## FrCsPb2F6 (#225), (111) biaxial strain, ε∥ = -2.4%, ε⊥ = 0
HSE06 results
lowest zone-center optical phonon frequency (negative if imaginary): -72.58 cm^-1

## YCuOS (#129), 5 GPa
r2SCAN results
lowest zone-center optical phonon frequency (negative if imaginary): 68.69 cm^-1
relative permittivity εr (electronic contribution, averaged over directions): 6.531
isotropically averaged refractive index n(λ → ∞): 2.556
Δn (ne − no): -0.202